{"formula": "trigonal MgZn3Se4", "sg": "#156", "xc": "LDA+U", "volume of the unit cell [Å³]": 180.4, "number of formula units Z": 1}
{"formula": "tetragonal RbI3", "sg": "#139", "xc": "DFT (PBEsol)", "unit-cell volume (Z = 2) [Å³]": 326.7}
{"formula": "trigonal Ge2SbGaTe5", "sg": "#156", "xc": "DFT (LDA)", "cell volume [Å³]": 243.3, "number of formula units Z": 1}
{"formula": "Li2CaSi", "sg": "F-43m", "xc": "DFT (r2SCAN)", "conventional cell volume [Å³]": 318.3, "number of formula units Z": 4}